DFT results

InRh2Zr2 [P4/mbm] was studied in DFT (r2SCAN), where its unit-cell volume (Z = 2) equals 186.8 Å³.
Al2ScN3 [Cm] was studied in DFT (LDA), where its volume of the unit cell equals 271.8 Å³ and its number of formula units Z equals 4.
AlNi2Ta [Fm-3m] was studied in BEEF-vdW, where its volume of the conventional unit cell (16 atoms) equals 215.7 Å³.
Within DFT (LDA), Hg4ZnSeTe4 [Imm2] is found to have a volume of the unit cell of 607.6 Å³, a number of formula units Z of 2 and a volume per atom of 30.38 Å³.
Within DFT (r2SCAN), YIrF7 [P21/c] is found to have a unit cell volume of 509.4 Å³ and a number of atoms in the cell of 36.
Within DFT (LDA), LiCu2VSeS3 [Cm] is found to have a unit cell volume of 321.4 Å³ and a number of atoms in the cell of 16.
MoP2 [Cmc21] was studied in r²SCAN+D3(BJ)-ATM, where its volume of the unit cell equals 175.1 Å³ and its number of formula units Z equals 4.
Within DFT-PBEsol, EuH2 [P42/mnm] is found to have a volume of the conventional unit cell (Z = 2) of 96.55 Å³ and a volume per atom of 16.09 Å³.